Calculated properties

CsKRbSb (P-3m1, no. 164) was studied in r²SCAN+rVV10, where its ΔE(VB1–VB2) equals 0.00 eV.
The K_Ba defect in BaGaNdO4 (P212121, no. 19) (in the growth that favours it most) was studied in r²SCAN with HSE06 band edges, where its formation energy E_f of the defect with charge +1 for a Fermi level at the top of the valence band equals 1.08 eV, its formation energy E_f of the defect with charge 0 for a Fermi level at the top of the valence band equals 1.42 eV and its formation energy E_f of the defect with charge -1 for a Fermi level at the top of the valence band equals 2.32 eV.
Within r²SCAN+rVV10, ScInCl6 (C2) is found to have a hole density-of-states effective mass of 4.3 m_0, a valence band effective density of states Nv at room temperature of 2.3e+20 cm^-3 and a ΔE(VB1–VB2) of 0.06 eV.
Within r²SCAN+rVV10, P63/mcm Ti5Si3(10-10) on Pna21 MgSiN2(010) is found to have a minimum interfacial distance of 1.93 Å and an interfacial dipole energy of 0.209 eV.
AsCu3Se2Te2 (C2, no. 5) was studied in r2SCAN, where its mean distance d_avg of the 4 nearest atoms from the Te site equals 2.579 Å.
Within r²SCAN shifted to the HSE06 gap, O4SeTl (R-3, no. 148) is found to have a refractive index at 589 nm (E ⊥ c) of 1.92 and a nc(589 nm) of 1.95.
Within MACE-MPA-0 (machine-learned potential), PbTa2 (I4/mmm, no. 139) (-2.4% biaxial strain in the (110) plane) is found to have a lowest q = 0 optical phonon frequency ν_opt (minus sign if imaginary) of 107.2 cm^-1.
The W_Mo defect in MoTa5 (P-3m1, no. 164) (1 in 6) was studied in HSE06, where its average DOS within approximately ±0.4 eV of the Fermi level equals 0.860 states/eV per atom.
Bi2SO6 (Cmce) was studied in MACE-MPA-0 (machine-learned potential), where its V/N equals 12.3 Å³ per atom.
AsCa4OSb (I4mm, no. 107) was studied in r2SCAN, where its rms displacement of O along c at 298 K equals 0.118 Å and its √⟨u_⊥c²⟩ of O at 298 K equals 0.078 Å.
Within PBEsol, LaAg4Al2 (I4/mmm) is found to have a formation energy of -0.29 eV atom⁻¹.
Within r2SCAN, Ge2OSc2Y2 (I4/mmm, no. 139) (no spin) is found to have a V/N of 19.8 Å³ per atom.
Within r2SCAN, Ag5InY6 (Cmmm, no. 65) is found to have an incompressibility of 70 GPa.
Within r²SCAN+rVV10, Ba8N2Pt (C2/c, no. 15) is found to have an electron count per formula unit in the interstitial region of 0.26.
Within PBEsol, In3Se4 (Fd-3m, no. 227) is found to have an average DOS within approximately ±0.4 eV of the Fermi level of 0.319 states/eV per atom and a maximum zone-centre vibrational frequency of the computational cell of 183.9 cm^-1.
CaCu2H6Sr (C2/c, no. 15) was studied in HSE06, where its calculated Eg^dir equals 2.17 eV and its calculated fundamental gap including spin–orbit effects equals 2.01 eV.